DFT results

Within r2SCAN meta-GGA, Ba2Bi2O5 (P21/c) is found to have a r2SCAN high-frequency relative permittivity of 4.76.
bixbyite In$_{2}$O$_{3}$ was studied in r2SCAN meta-GGA, where its r2SCAN high-frequency relative permittivity equals 4.29. Experimentally, it has an electronic permittivity of 3.95.
Within r2SCAN meta-GGA, Sc$_{3}$Ge$_{6}$SbTe$_{12}$ (P-1, triclinic) is found to have a r2SCAN high-frequency relative permittivity of 21.56.
Within r2SCAN meta-GGA, Hf4Zr6Ir9AuGe2Sb8 (Cm) is found to have a r2SCAN high-frequency relative permittivity of 14.98.
Within r2SCAN meta-GGA, Bi$_{2}$I$_{4}$O$_{13}$ (P2$_{1}$2$_{1}$2$_{1}$, orthorhombic) is found to have a r2SCAN high-frequency relative permittivity of 4.67.